DFT results

Crystal & Space group & Theory & Result \\
\hline
Pt1 S4 Se2 Ti2 & P3m1 & rVV10 & unit-cell volume 186.6 Å³; number of atoms in the cell 9 \\
B1 Gd1 & Cmcm & r2SCAN+rVV10 & unit-cell volume 150.4 Å³; number of formula units Z 4 \\
Pt1 Sb1 Te1 & Pmn21 & HISS & unit-cell volume 146.7 Å³; number of formula units Z 2 \\
Mg1 Ni4 Zn3 & P4/mmm & HSE06 & unit-cell volume 97.54 Å³; number of formula units Z 1; volume per atom 12.19 Å³ \\
Ge1 Si2 Sn2 & Cm & HSE06 & unit-cell volume 518.5 Å³; number of atoms in the cell 20 \\
Cr1 Mo1 Ni2 & I4/mmm & r2SCAN & unit-cell volume 97.68 Å³; number of atoms in the cell 8 \\
Cs1 I2 K1 O12 Ti2 & C2 & PBEsol & unit-cell volume 594.1 Å³; number of formula units Z 2; volume per atom 16.50 Å³ \\
Cd1 Cs1 Te3 Tm1 & Cmcm & optB88-vdW & unit-cell volume 882.5 Å³; number of atoms in the cell 24 \\
Hg3 K6 O1 & C2/m & PBEsol & unit-cell volume 726.2 Å³; number of formula units Z 2; volume per atom 36.31 Å³ \\
Fe3NiB4 & Imm2 & PBEsol & unit-cell volume 124.3 Å³; number of formula units Z 2 \\
Co1 Mo1 Si1 & P-62m & r2SCAN & unit-cell volume (9 atoms) 111.8 Å³ \\
L12 Pt3Sn & - & r2SCAN & unit-cell volume 65.24 Å³; number of atoms in the cell 4 \\